DFT results

Formula & Space group & Functional & Remark & Result \\
\hline
CaPbTe2 & P4/mmm & GGA-PBEsol & - & unit cell volume (4 atoms) 130.3 Å³ \\
Bi$_{4}$O$_{3}$Se$_{3}$ & C2 & r2SCAN+D3(BJ)-ATM & - & unit cell volume (Z = 2) 476.6 Å³ \\
wurtzite InP & P6$_{3}$mc & PET-OMAD-S+D3(BJ) (machine-learned potential) & - & unit cell volume (4 atoms) 98.74 Å³ \\
PbTiN2 & P3m1 & PBE+D3(BJ) & - & unit cell volume 68.25 Å³; number of atoms in the cell 4 \\
intermetallic Ta$_{3}$W$_{5}$ & R$\bar{3}$m & r²SCAN & - & unit cell volume (hexagonal axes) 397.7 Å³; number of atoms in the cell 24 \\
TaNbO5 & Pm & DFT-LDA & - & unit cell volume (Z = 1) 93.15 Å³ \\
Bi$_{5}$AsSe$_{3}$Te$_{3}$ & P3m1 & r2SCAN+rVV10 & - & unit cell volume 372.1 Å³; number of atoms in the cell 12 \\
NbGeO$_{4}$ & Cmmm & PET-OMat-S (machine-learned potential) & - & unit cell volume (Z = 2) 132.2 Å³; volume per atom 11.02 Å³ \\
Hg3TiMoO2F8 & P-1 & r²SCAN & - & unit cell volume 519.3 Å³; number of formula units Z 2 \\
GaB$_{3}$N$_{4}$ & C2/m & r2SCAN+D3(BJ) & - & unit cell volume (Z = 4) 318.6 Å³; volume per atom 9.957 Å³ \\
ordered Ba$_{0.5}$Ca$_{0.5}$CO$_{3}$ & P2$_{1}$/m & MACE-MPA-0 (machine-learned potential) & - & unit cell volume 278.8 Å³; number of atoms in the cell 20 \\
vanadium ruthenium oxide (VRuO$_{4}$) & Cmmm & PET-MAD-S 1.6 (machine-learned potential) & - & unit cell volume 120.1 Å³; number of atoms in the cell 12 \\
P2-NaCoO2 & P63/mmc & r2SCAN+U & - & unit cell volume (Z = 2) 74.80 Å³ \\
ferroelectric orthorhombic HfO$_{2}$ & - & CHGNet 0.3.0 (machine-learned potential) & - & unit cell volume (12 atoms) 135.7 Å³; volume per atom 11.31 Å³ \\
ZrTiSe4 & P2/m & rev-vdW-DF2 & - & unit cell volume 140.0 Å³; number of atoms in the cell 6 \\
AgBiP2Se6 & R-3 & r2SCAN-L & - & unit cell volume (hexagonal axes, Z = 6) 1629 Å³; volume per atom 27.15 Å³ \\
Cs3NiO2(O2)2 & P-1 & r2SCAN+U & - & unit cell volume 465.8 Å³; number of formula units Z 2; volume per atom 23.29 Å³ \\
HfW2TiSi4 & Pm & PET-OMat-S (machine-learned potential) & - & unit cell volume (16 atoms) 241.9 Å³ \\
Ga$_{2}$AsTe & P$\bar{3}$m1 & r2SCAN+rVV10 & - & unit cell volume 211.9 Å³; number of atoms in the cell 8 \\
lithium niobium sulfide (LiNbS$_{2}$) & P$\bar{6}$m2 & WC & - & unit cell volume (4 atoms) 63.65 Å³ \\
As$_{5}$P$_{3}$ & P3m1 & optPBE-vdW & - & unit cell volume (Z = 1) 202.5 Å³ \\
Cu$_{2}$CoB$_{2}$O$_{6}$ & P2$_{1}$/c & r2SCANh & - & unit cell volume 433.4 Å³; number of formula units Z 4 \\
WRu & Pm-3m & DFT-LDA & doubtful & unit cell volume 29.09 Å³; number of formula units Z 1 \\
spinel CuRh$_{2}$S$_{4}$ & - & HSEsol & - & unit cell volume 914.5 Å³; number of atoms in the cell 56 \\
zirconium titanium palladium silicide (ZrTiPd$_{2}$Si$_{2}$) & P$\bar{4}$m2 & r²SCAN & - & unit cell volume 106.1 Å³; number of formula units Z 1 \\
zinc-blende AlN & - & AFQMC & - & unit cell volume 84.30 Å³; number of atoms in the cell 8 \\
ordered CdS$_{0.75}$Te$_{0.25}$ & Cm & r²SCAN & - & unit cell volume 443.2 Å³; number of atoms in the cell 16; volume per atom 27.70 Å³ \\
rubidium gold copper selenide (Rb$_{2}$AuCuSe$_{2}$) & C2/m & GGA-PBEsol & - & unit cell volume (Z = 2) 401.9 Å³; volume per atom 33.49 Å³ \\
Hg$_{3}$Ga$_{3}$S$_{3}$Te$_{2}$Se & P31m & HSE06+D3(BJ) & - & unit cell volume 286.4 Å³; number of atoms in the cell 12; volume per atom 23.87 Å³ \\
indium gallium sulfide (InGaS$_{2}$) & P$\bar{6}$m2 & PET-OMAD-S+D3(BJ) (machine-learned potential) & - & unit cell volume 179.3 Å³; number of formula units Z 2 \\
intermetallic MnCo$_{4}$Ga$_{5}$ & P4/mmm & GGA-PBEsol & - & unit cell volume 117.1 Å³; number of formula units Z 1 \\
ScNbO4 & P21/c & r²SCAN & - & unit cell volume 142.7 Å³; number of atoms in the cell 12 \\